Calculated properties

Mn2I3Cl (C2/m, no. 12) by r2SCAN+U+rVV10 -> electron mass (along b) 0.53 m_e, electron mass (normal to the ab plane) 30 m_e
RbPdPS4 (I4/mcm, no. 140) by r2SCAN+rVV10 -> electron mass (in the ab plane) 0.97 m_e, electron mass (along c) 0.49 m_e
C11H10N2O (Cc, no. 9) by r2SCAN+rVV10 -> electron mass (along c) 7.3 m_e, electron mass (along b) 16 m_e, electron mass (normal to the bc plane) 44 m_e
RbUI6 (C2/m, no. 12) by r2SCAN+rVV10 -> electron mass (at 7° from a) 1.8 m_e, electron mass (at 7° from the normal to the ab plane) 7.5 m_e
BaAg2OsCl8 (P-1, no. 2) by r2SCAN+rVV10 -> electron mass (at 5° from a) 6.4 m_e, electron mass (at 5° from the normal to the ab plane) 15 m_e
Li3CaCuN2 (Imma, no. 74) by DFT-r2SCAN -> electron mass (along a) 0.14 m_e, electron mass (along b) 0.33 m_e
Gd3MoO7 (Pnma, no. 62) by r2SCAN+U -> electron mass (along a) 1.4 m_e, electron mass (along b) 4.6 m_e, electron mass (along c) 12 m_e
K2BrCl8 (P-1) by r2SCAN+rVV10 -> electron mass (at 2° from a) 2.3 m_e, electron mass (at 17° from the normal to the ab plane) 20 m_e, electron mass (at 17° from b) 30 m_e
ZnVP2O7 (P-1, no. 2) by r2SCAN+U -> electron mass (at 8° from [01−1]) 0.47 m_e, electron mass (at 10° from a) 0.53 m_e, electron mass (at 16° from [011]) 0.59 m_e
Mn(PO4)F (P-1, no. 2) by r2SCAN+U -> electron mass (at 2° from [111]) 0.64 m_e, electron mass (at 15° from [10−1]) 13 m_e, electron mass (at 19° from [1−10]) 27 m_e
Pa2MoO6 (I4/mmm, no. 139) by DFT-r2SCAN -> electron mass (in the ab plane) 1.9 m_e, electron mass (along c) 0.92 m_e
In2S5 (Cc, no. 9) by r2SCAN+rVV10 -> electron mass (along b) 0.29 m_e, electron mass (at 2° from [10−1]) 0.35 m_e, electron mass (at 21° from the normal to the bc plane) 0.45 m_e
CaMg6VO8 (P4/mmm) by r2SCAN+U -> electron mass (in the ab plane) 0.38 m_e, electron mass (along c) 0.36 m_e
CsTmZnSe3 (Cmcm, no. 63) by r2SCAN+rVV10 -> electron mass (along a) 0.24 m_e, electron mass (along c) 1.3 m_e, electron mass (along b) 2.1 m_e
Sr3ScAs3 (Cmce, no. 64) by r2SCAN+rVV10 -> electron mass (along b) 1.5 m_e, electron mass (along c) 1.5 m_e, electron mass (along a) 8.1 m_e
C8H12FeKN8 (C2/c, no. 15) by r2SCAN+rVV10 -> electron mass (along b) 19 m_e
Eu3B2S6 (C2/c) by DFT-r2SCAN -> electron mass (at 17° from [101]) 0.37 m_e, electron mass (at 7° from [10−1]) 0.82 m_e, electron mass (along b) 0.87 m_e
Ca3Co(CN)3 (P6_3/m, no. 176) by DFT-r2SCAN -> electron mass (in the ab plane) 0.77 m_e, electron mass (along c) 1.4 m_e
EuHgSnS4 (Ama2, no. 40) by r2SCAN+rVV10 -> electron mass (along c) 0.26 m_e, electron mass (along a) 0.74 m_e, electron mass (along b) 1.2 m_e
Ca(VO)2(PO4)2 (Fdd2, no. 43) by r2SCAN+U -> electron mass (along a) 1.3 m_e, electron mass (along c) 3.4 m_e
Sr2EuSbBr3 (P4/mmm, no. 123) by r2SCAN+rVV10 -> electron mass (in the ab plane) 0.60 m_e, electron mass (along c) 0.28 m_e
KAgTcBr6 (P-31c, no. 163) by r2SCAN+rVV10 -> electron mass (in the ab plane) 4.8 m_e, electron mass (along c) 22 m_e
Sr4Fe4O11 (Pnnm) by r2SCAN+U -> electron mass (along c) 0.63 m_e, electron mass (along a) 0.89 m_e, electron mass (along b) 5.2 m_e
K3Hg2CdF9 (P-3m1, no. 164) by DFT-r2SCAN -> electron mass (in the ab plane) 0.43 m_e, electron mass (along c) 0.47 m_e